Within r²SCAN, Y3Mg3Pt2Ga (space group P-62m, No. 189) is found to have a Vzz at the Y nucleus of 5.66 ×10²¹ V/m², an EFG asymmetry parameter η at the Y site of 0.61, a Vzz at the Mg nucleus of 0.61 ×10²¹ V/m², an EFG asymmetry parameter η at the Mg site of 0.34, an absolute value of the nuclear quadrupole coupling constant of magnesium of 2.94 MHz and a maximum magnesium nuclear quadrupole resonance (NQR) frequency of 0.864 MHz.
C13H18N2O3Sn (space group P-1, No. 2) was studied in r2SCAN+rVV10, where its Vzz at the Sn nucleus equals -51.0 ×10²¹ V/m² and its EFG asymmetry parameter η at the Sn site equals 0.14.
NaPdPS4 (space group I4/mcm, No. 140) was studied in r²SCAN, where its Vzz at the Na nucleus equals 0.32 ×10²¹ V/m², its EFG asymmetry parameter η at the Na site equals 0.00, its absolute value of the nuclear quadrupole coupling constant of sodium equals 0.797 MHz, its maximum sodium nuclear quadrupole resonance (NQR) frequency equals 0.398 MHz, its Vzz at the P nucleus equals -1.48 ×10²¹ V/m² and its EFG asymmetry parameter η at the P site equals 0.00.
Ti2AlGe3 (space group Amm2) was studied in r²SCAN, where its Vzz at the Al nucleus equals -1.18 ×10²¹ V/m², its EFG asymmetry parameter η at the Al site equals 0.06, its absolute value of the nuclear quadrupole coupling constant of aluminum equals 4.19 MHz and its maximum aluminum nuclear quadrupole resonance (NQR) frequency equals 1.26 MHz.